Computed values

ZrTi3N4 (Pm-3m), (110) surface, ending in half a plane of Ti2N2 over ZrTiN2 | r²SCAN | Δz of surface Ti (positive away from the slab center): -0.32 Å | Δz of surface N (positive away from the slab center): -0.09 Å
MgGa2TeO6 (C2/c), (11-1) surface, ending in GaO over MgO | r²SCAN | Δz of surface Ga (positive away from the slab center): -0.90 Å | Δz of surface O (positive away from the slab center): -0.22 Å
Y4ZrN5 (I4/m), (100) surface, ending in half a plane of ZrN over YN | r²SCAN | Δz of surface Zr (positive away from the slab center): -0.19 Å | Δz of surface N (positive away from the slab center): -0.07 Å
BaAu2Sb2(100) surface (P21/m), outermost layer Sb, subsurface BaAuSb | r2SCAN+rVV10 | Δz of surface Sb (positive away from the slab center): 0.10 Å
Ru4Al3B2(210) surface (P4/mmm), outermost layer a half-occupied layer of Al, subsurface Ru | r²SCAN | Δz of surface Al (positive away from the slab center): -0.04 Å
LaCuW2O8(100) surface (P-1), outermost layer O, subsurface O and LaO | r²SCAN | Δz of surface O (positive away from the slab center): -0.02 Å
HfTi4N4(001) surface (I4/m), outermost layer HfTi4N4, subsurface HfTi4N4 | r²SCAN | Δz of surface N (positive away from the slab center): 0.10 Å | Δz of surface Ti (positive away from the slab center): -0.11 Å | Δz of surface Hf (positive away from the slab center): 0.00 Å
CsK2 (P63/mmc), (10-10) surface, ending in half a plane of K over 2 K and Cs2K | r²SCAN | Δz of surface K (positive away from the slab center): -0.26 Å
FeCoSn4(110) surface (I422), outermost layer a half-occupied layer of Sn, subsurface Sn and FeCo | r²SCAN | Δz of surface Sn (positive away from the slab center): -0.11 Å
sillimanite (Al2SiO5), (001) slab, outermost layer AlSiO2, subsurface 2 O | r²SCAN | Δz of surface Al (positive away from the slab center): -0.75 Å | Δz of surface Si (positive away from the slab center): -0.93 Å
ZrTeSeS(10-1) surface (P21/m), outermost layer Se, subsurface Zr | r2SCAN+rVV10 | Δz of surface Se (positive away from the slab center): 0.03 Å
Ca4ZrTi3Si4O20 (P-1), (01-1) surface, ending in O over O and Ca2Si2O2 | r²SCAN | Δz of surface O (positive away from the slab center): -0.38 Å
In2AlAs3(100) surface (I-4m2), outermost layer In2AlAs3, subsurface In2AlAs3 | r2SCAN+rVV10 | Δz of surface In (positive away from the slab center): -0.45 Å | Δz of surface Al (positive away from the slab center): -0.49 Å
YMn2Ge2(001) surface (I4/mmm), outermost layer a half-occupied layer of Y, subsurface Ge and 2 Mn | r²SCAN | Δz of surface Y (positive away from the slab center): -0.41 Å
MgAl2O4 (Cmcm), (130) surface, ending in MgO over 2 O | r²SCAN | Δz of surface Mg (positive away from the slab center): -0.10 Å | Δz of surface O (positive away from the slab center): 0.09 Å
NiPt(001) surface (C2/m), outermost layer Ni, subsurface Pt | r²SCAN | Δz of surface Ni (positive away from the slab center): -0.16 Å